First-principles data

DFT (LDA) run on ZrTiSr2O6 (No. 123) finished: cell volume V = 126.5 Å³, number of formula units Z = 1, volume per atom = 12.65 Å³
r²SCAN+rVV10 run on AgTlLiBr3 (No. 11) finished: unit-cell volume (12 atoms) = 325.8 Å³
DFT (LDA) run on SnSi2O6 (No. 21) finished: unit cell volume (18 atoms) = 280.2 Å³
DFT (LDA) run on åkermanite (dicalcium magnesium disilicate) finished: unit-cell volume = 291.5 Å³, number of atoms in the cell = 24
PET-OMat-S (machine-learned potential) run on GeInSbSe4 (No. 119) finished: unit cell volume (14 atoms) = 368.9 Å³
PET-OMat-S (machine-learned potential) run on WCu5 (P-62m) finished: unit cell volume (6 atoms) = 75.68 Å³
DFT-r2SCAN run on MgLi2O2 (No. 43) finished: unit cell volume = 394.8 Å³, number of atoms in the cell = 40
Stillinger-Weber (force field) run on ordered Hg0.75Zn0.25Se0.75Te0.25 (No. 6) finished: volume of the conventional unit cell (8 atoms) = 225.1 Å³, volume per atom = 28.14 Å³
DFT-PBEsol run on TiZr2GeO8 (No. 21) finished: unit cell volume (Z = 2) = 301.7 Å³, volume per atom = 12.57 Å³
GFN1-xTB (tight binding) run on boron phosphide (BP) (No. 187) finished: conventional cell volume = 63.60 Å³, number of atoms in the cell = 4
DFT-PBEsol run on GePb4C (No. 156) finished: unit-cell volume = 157.9 Å³, number of atoms in the cell = 6
DFT-r2SCAN run on Mo2Nb3C (No. 11) finished: volume of the conventional unit cell (Z = 12) = 1086 Å³
DFT-r2SCAN run on ZnCd2I6 (No. 68) finished: unit cell volume = 1499 Å³, number of atoms in the cell = 36
DFT-r2SCAN run on Ag3Ge (No. 194) finished: unit-cell volume = 138.9 Å³, number of formula units Z = 2
DFT-PBE run on Zn2Fe3Dy (No. 191) finished: cell volume V (Z = 3) = 276.7 Å³
DFT-r2SCAN run on NiNa2F6 (No. 150) finished: conventional cell volume (Z = 3) = 351.5 Å³